DFT results

1. Pd6AuAl2 (C2/m): r2SCAN mean atoms-in-molecules (AIM) charge on Pd -0.50 e, mean atoms-in-molecules (AIM) charge on Au -0.53 e, mean atoms-in-molecules (AIM) charge on Al 1.77 e
2. Cu2TeSe3 (Cc): HSE06 + SOC intrinsic charge-carrier density (ni, 600 K) 6e+15 cm^-3, intrinsic charge-carrier density (ni, 900 K) 3.6e+17 cm^-3